First-principles data

Within r²SCAN, Y4PTeS2 [P2/m] is found to have a ΔE_hull of 60 meV/atom, an atomisation energy per atom of 5.49 eV/atom, a total DOS at the Fermi energy of 0.36 per eV per atom, a band-structure Sommerfeld coefficient γ_band of 6.72 mJ/(mol K²), a theoretical density of 5.08 g/cm^3 and a formation energy with SOC of -1.987 eV/atom. Within PBEsol+DMFT, Ti4CrN4 [I4/m] (+2.4% biaxial strain in the (001) plane) is found to have a γ of 40.509 mJ/(mol K²). LaNiRuAs2 [P4/nmm] was studied in r²SCAN, where its ΔE_hull equals 0.0 meV/atom, its atomisation energy per atom equals 5.04 eV/atom, its total DOS at the Fermi energy equals 0.67 per eV per atom, its band-structure Sommerfeld coefficient γ_band equals 7.85 mJ/(mol K²) and its theoretical density equals 8.46 g/cm^3. Within r²SCAN, tetragonal C2LaMnNi [I-4m2, #119] is found to have a ΔE_hull of 178 meV/atom, an atomisation energy per atom of 5.56 eV/atom, a total DOS at the Fermi energy of 0.41 per eV per atom, a band-structure Sommerfeld coefficient γ_band of 4.80 mJ/(mol K²) and a theoretical density of 7.40 g/cm^3. orthorhombic GeRu2Sb [Pmc2_1, #26] was studied in r²SCAN, where its ΔE_hull equals 86 meV/atom, its atomisation energy per atom equals 4.91 eV/atom, its total DOS at the Fermi energy equals 0.29 per eV per atom, its band-structure Sommerfeld coefficient γ_band equals 2.72 mJ/(mol K²), its theoretical density equals 9.92 g/cm^3 and its formation energy with SOC equals -0.153 eV/atom. tetragonal AuMg6Pd2 [P4_2/mnm, #136] was studied in r²SCAN, where its ΔE_hull equals 46 meV/atom, its atomisation energy per atom equals 2.91 eV/atom, its total DOS at the Fermi energy equals 0.28 per eV per atom, its band-structure Sommerfeld coefficient γ_band equals 5.94 mJ/(mol K²), its theoretical density equals 5.69 g/cm^3 and its formation energy with SOC equals -0.485 eV/atom. Within r2SCAN+rVV10, amorphous Si0.63Ge0.27Na0.1O1.85 (remark: a learned potential made the glass) is found to have a S_vib(300 K) of 1.94 k_B per atom and a zero-point vibrational energy of 94.4 meV/atom. Within r²SCAN, orthorhombic IrSc3Zn [Cmcm, #63] is found to have a ΔE_hull of 73 meV/atom, an atomisation energy per atom of 4.75 eV/atom, a total DOS at the Fermi energy of 0.45 per eV per atom, a band-structure Sommerfeld coefficient γ_band of 5.30 mJ/(mol K²), a theoretical density of 6.80 g/cm^3 and a formation energy with SOC of -0.613 eV/atom. Within PBEsol+DMFT, cubic AuNi4Tb [F-43m, #216] is found to have a γ of 26.400 mJ/(mol K²). Within GGA-PBEsol, trigonal BaBiGa [P3m1, #156] is found to have a lowest Γ-point phonon frequency excluding acoustic modes (imaginary reported as negative) of 89.19 1/cm, an αV/3 (300 K) of 16.72 ppm/K, a Grüneisen parameter at 300 K of 1.426, a heat capacity at constant pressure (300 K) of 74.97 J/(mol K) and an absolute entropy at 298.15 K of 144.60 J/(mol K). Within r²SCAN, SrCuSn3 [Cmcm] is found to have a ΔE_hull of 8 meV/atom, an atomisation energy per atom of 3.46 eV/atom, a total DOS at the Fermi energy of 0.33 per eV per atom, a band-structure Sommerfeld coefficient γ_band of 3.85 mJ/(mol K²), a theoretical density of 6.46 g/cm^3 and a formation energy with SOC of -0.364 eV/atom. Within PBEsol+DMFT, the tetragonal Co2GePSr (100) surface [I4mm, #107] (film 5.7 angstroms in thickness) is found to have a γ of 11.675 mJ/(mol K²). Within r²SCAN, CuMnS2 [Pmma] is found to have a ΔE_hull of 41 meV/atom, an atomisation energy per atom of 3.93 eV/atom, a total DOS at the Fermi energy of 0.27 per eV per atom, a band-structure Sommerfeld coefficient γ_band of 2.56 mJ/(mol K²) and a theoretical density of 4.37 g/cm^3. Ba2Rh3Bi5 [Ibam] was studied in r2SCAN+rVV10, where its ΔE_hull equals 57 meV/atom, its atomisation energy per atom equals 3.99 eV/atom, its total DOS at the Fermi energy equals 0.42 per eV per atom, its band-structure Sommerfeld coefficient γ_band equals 9.9 mJ/(mol K²), its theoretical density equals 10.12 g/cm^3 and its formation energy with SOC equals -0.485 eV/atom. Within r²SCAN, trigonal BaO6SnTe [P-31c, #163] is found to have a constant-volume heat capacity at 50 K of 35.1 J/(mol K), a constant-volume heat capacity at 100 K of 74.7 J/(mol K), a constant-volume heat capacity at 200 K of 133.2 J/(mol K), a constant-volume heat capacity at 298 K of 168.3 J/(mol K), a constant-volume heat capacity at 600 K of 207.0 J/(mol K) and a constant-volume heat capacity at 1000 K of 217.8 J/(mol K). Al3GaP2As2 [Pmm2] was studied in PET-OMAD-S (machine-learned potential), where its lowest Γ-point phonon frequency excluding acoustic modes (imaginary reported as negative) equals 71.23 1/cm, its αV/3 (300 K) equals 3.790 ppm/K, its Grüneisen parameter at 300 K equals 0.503, its heat capacity at constant pressure (300 K) equals 174.40 J/(mol K) and its absolute entropy at 298.15 K equals 211.12 J/(mol K). tetragonal Fe6N2NiPt [P4/mmm, #123] (P4/mmm-ordered, unlike-pair fraction 67%) was studied in PBEsol+DMFT, where its γ equals 200.5 mJ/(mol K²). rhombohedral Ba3BiPd8 [R3m, #160] was studied in r²SCAN, where its ΔE_hull equals 82 meV/atom, its atomisation energy per atom equals 3.92 eV/atom, its total DOS at the Fermi energy equals 0.59 per eV per atom, its band-structure Sommerfeld coefficient γ_band equals 16.7 mJ/(mol K²), its theoretical density equals 9.58 g/cm^3 and its formation energy with SOC equals -0.487 eV/atom. Within r²SCAN, cubic MgNiScZn [F-43m, #216] is found to have a ΔE_hull of 78 meV/atom, an atomisation energy per atom of 3.25 eV/atom, a total DOS at the Fermi energy of 0.58 per eV per atom, a band-structure Sommerfeld coefficient γ_band of 5.44 mJ/(mol K²) and a theoretical density of 5.01 g/cm^3. orthorhombic Te2V3 [Fmmm, #69] was studied in PBEsol+DMFT, where its γ equals 11.285 mJ/(mol K²). tetragonal AlMgSr6 [I4/mmm, #139] was studied in r²SCAN, where its ΔE_hull equals 48 meV/atom, its atomisation energy per atom equals 2.05 eV/atom, its total DOS at the Fermi energy equals 0.74 per eV per atom, its band-structure Sommerfeld coefficient γ_band equals 14.00 mJ/(mol K²) and its theoretical density equals 2.68 g/cm^3. Within r2SCAN+rVV10, monoclinic HfSc2Te4 [C2/m, #12] is found to have a ΔE_hull of 24 meV/atom, an atomisation energy per atom of 4.83 eV/atom, a total DOS at the Fermi energy of 0.23 per eV per atom, a band-structure Sommerfeld coefficient γ_band of 3.78 mJ/(mol K²), a theoretical density of 6.64 g/cm^3 and a formation energy with SOC of -1.233 eV/atom. Within PBEsol+DMFT, tetragonal CdPd5Zn2 [P4/mmm, #123] is found to have a γ of 6.088 mJ/(mol K²). tetragonal PdRu3Ti8 [P4/mmm, #123] was studied in r²SCAN, where its ΔE_hull equals 14 meV/atom, its atomisation energy per atom equals 5.57 eV/atom, its total DOS at the Fermi energy equals 0.87 per eV per atom, its band-structure Sommerfeld coefficient γ_band equals 24.7 mJ/(mol K²) and its theoretical density equals 7.15 g/cm^3.